Simulation summary

CsCl-type ScCd was studied in r2SCAN, with independent particles, where its extinction coefficient κ of the film at a wavelength of 365 nm equals 1.80 and its n (film, λ = 365 nm) equals 2.29.
Within r2SCAN+U with the gap of HSE06, with independent particles, Ba2 Co1 O5 Y1 (P2₁/c) is found to have an extinction coefficient κ of the film at a wavelength of 365 nm of 0.02 and a n (film, λ = 365 nm) of 2.17.